{"compound": "B2 MgAu", "space_group": "Pm-3m, cubic", "system": "-1.6% uniaxial strain parallel to [001]", "method": "PET-OMat-S (machine-learned potential)", "lowest optical phonon at the zone centre (negative if imaginary) [cm⁻¹]": 188.4}
{"compound": "CaCAs2", "space_group": "R-3m", "method": "DFT (PBEsol)", "lowest optical phonon at the zone centre (negative if imaginary) [cm⁻¹]": 89.23}